## a-Ge44Sb19Se37
r2SCAN+rVV10 results
remark: a learned potential made the glass
material density: 5.189 g cm⁻³
modulus of elasticity: 36.094 GPa
average number of nearest neighbors per atom: 3.117
mean bond length ⟨d⟩: 2.556 Å
ΔE_form: -0.037 eV per atom